Calculated properties

AgSrPoF (P4/nmm); DFT-r2SCAN; energy above the hull (EAH) 15 meV atom⁻¹; cohesive energy E_c 3.95 eV atom⁻¹; crystal density 7.33 g cm⁻³; ΔH_f (incl. SOC) -1.969 eV atom⁻¹